With DFT-r2SCAN, we obtain for RbEu(SO₄)₂ [#15] (temp. 600 K) a median group velocity of heat-carrying phonons along the direction of highest thermal conductivity of 1.5 km s⁻¹ and a median relaxation time of heat-carrying phonons along the highest-κ direction of 2.3 ps.
Calculations on suredaite (PbSnS₃) (temp. 600 K) with r2SCAN+rVV10 yield a median group speed of heat-carrying modes in the direction of poorest heat conduction of 1.2 km s⁻¹ and a median phonon lifetime (heat-carrying modes, minimum-κ direction) of 13 ps.
With r2SCAN+rVV10, we obtain for AcHICl [#160] (temp. 600 K) a median group speed of heat-carrying modes in the direction of poorest heat conduction of 1.1 km s⁻¹ and a median phonon lifetime (heat-carrying modes, minimum-κ direction) of 35 ps.
Calculations on GeSeS [#25] (temp. 300 K) with r2SCAN+rVV10 yield a median group speed of heat-carrying modes in the direction of poorest heat conduction of 1.2 km s⁻¹ and a median phonon lifetime (heat-carrying modes, minimum-κ direction) of 29 ps.